Calculated properties

[r2SCAN+rVV10] BeGa2GeN4 in Pmn2_1: cell volume V = 164.2 Å³, number of formula units Z = 2, volume per atom = 10.26 Å³
[MACE-MPA-0 (machine-learned potential)] Ta3Mo5 in Imm2: unit cell volume = 264.7 Å³, number of atoms in the cell = 16
[HSE03] LiCu2Ag2Zn4 in Immm: conventional cell volume (18 atoms) = 262.9 Å³
[optB88-vdW] In5Sn3 in P4/mmm: cell volume (8 atoms) = 231.8 Å³
[EAM (force field)] Ti2AgAl3 in P3m1: cell volume V (Z = 1) = 103.3 Å³
[GGA-PBEsol] NbN in P6_3mc: volume of the unit cell (4 atoms) = 51.52 Å³
[revTPSS] 1T-VSe2 in P-3m1: unit-cell volume (3 atoms) = 60.33 Å³
[r2SCAN meta-GGA] Hg2MgCd5Te8 in Pm: conventional cell volume = 562.2 Å³, number of formula units Z = 1